First-principles data

- KPtIO6 [P312], at 600 K: DFT (r2SCAN) median heat-carrier speed in the most thermally conductive direction 2.4 km/s, median lifetime of heat-carrying phonons along the direction of highest thermal conductivity 5.7 ps
- C2H8MgN2O4S2 [P21/c], at 4 GPa: rVV10 CBM effective mass 0.84 m_0
- Na2ZnSnS4 [I-42m]: DFT-PBEsol hole effective mass (harmonic mean over directions) 1.556 m_0, VRH shear modulus G 7.92 GPa, E_VRH 22.30 GPa, stiffness matrix element C11 46.47 GPa, stiffness matrix element C12 41.97 GPa, stiffness matrix element C13 29.85 GPa
- vysotskite (palladium(II) sulfide): r2SCAN+D4 a-axis lattice constant 6.508 angstrom, cell parameter along the c axis 6.610 angstrom [lab value: a = 6.43, c = 6.63 Å (tetragonal)]
- germanium-silicon-tellurium-selenium glass (18 at.% Ge, 30 at.% Si, 36 at.% Te and 16 at.% Se): r2SCAN+rVV10 (remark: a learned potential made the glass; this method failed its lab check; its conductivities tend to be low) Allen–Feldman thermal conductivity κAF at room temperature 0.144 W m-1 K-1, Dth at room temperature 0.117 mm²/s
- KCdCrCl6 [P-31c]: r2SCAN+U+rVV10 average Bader volume per K atom 21.5 Å^3, average Bader volume per Cd atom 15.9 Å^3, average Bader volume per Cr atom 9.2 Å^3, average Bader volume per Cl atom 31.7 Å^3
- pyrite-type palladium diarsenide: DFT (r2SCAN) nearest-neighbour As–As distance 2.42 angstrom, distance between the nearest palladium and arsenic atoms 2.52 angstrom
- ZrTi2SiO8 [Cmmm]: DFT-PBEsol min. optical phonon freq. at Γ (imag. as negative) -81.46 cm-1